Calculated properties

AgB2O4 (#122)
functional: r2SCAN meta-GGA
largest phonon frequency in the Brillouin zone: 1141 cm^-1
mean vibrational frequency: 590 cm^-1
θ_D (from mean phonon frequency): 1132 K
width of the widest forbidden frequency range between phonon bands: 0 cm^-1
zero-point energy: 109.8 meV atom⁻¹
specific heat at constant volume at 298 K: 0.496 J/(g K)

BaSrCuO3 (barium strontium copper oxide) (#12)
functional: r2SCAN meta-GGA
largest phonon frequency in the Brillouin zone: 544 cm^-1
highest Γ-point LO phonon wavenumber: 543 cm^-1
mean vibrational frequency: 245 cm^-1
θ_D (from mean phonon frequency): 471 K
width of the widest forbidden frequency range between phonon bands: 0 cm^-1
zero-point energy: 45.7 meV atom⁻¹

BaAu2SnS4 (barium gold tin sulfide) (#20)
functional: r²SCAN+rVV10
largest phonon frequency in the Brillouin zone: 355 cm^-1
highest Γ-point LO phonon wavenumber: 353 cm^-1
mean vibrational frequency: 170 cm^-1
θ_D (from mean phonon frequency): 326 K
width of the widest forbidden frequency range between phonon bands: 82 cm^-1
zero-point energy: 31.6 meV atom⁻¹

AgInS2 (R-3m)
functional: r2SCAN meta-GGA
largest phonon frequency in the Brillouin zone: 393 cm^-1
highest Γ-point LO phonon wavenumber: 380 cm^-1
mean vibrational frequency: 178 cm^-1
θ_D (from mean phonon frequency): 341 K
width of the widest forbidden frequency range between phonon bands: 49 cm^-1
zero-point energy: 33.0 meV atom⁻¹
lab value: AgInS2 (chalcopyrite, I-42d): Debye temperature 201 K

C6H6ClNO2 (#11)
functional: r²SCAN+rVV10
largest phonon frequency in the Brillouin zone: 3320 cm^-1
highest Γ-point LO phonon wavenumber: 3320 cm^-1
mean vibrational frequency: 1077 cm^-1
θ_D (from mean phonon frequency): 2067 K
width of the widest forbidden frequency range between phonon bands: 885 cm^-1
zero-point energy: 200.3 meV atom⁻¹

Sr5Nb4O15 (strontium niobium oxide) (#165)
functional: r2SCAN meta-GGA
largest phonon frequency in the Brillouin zone: 851 cm^-1
highest Γ-point LO phonon wavenumber: 851 cm^-1
mean vibrational frequency: 323 cm^-1
θ_D (from mean phonon frequency): 620 K
width of the widest forbidden frequency range between phonon bands: 13 cm^-1
zero-point energy: 60.1 meV atom⁻¹